Calculations on Ni$_{5}$Pd$_{2}$Fe$_{2}$ (C2/m) with SevenNet-l3i5 (machine-learned potential) yield a conventional cell volume (18 atoms) of 219.7 Å³.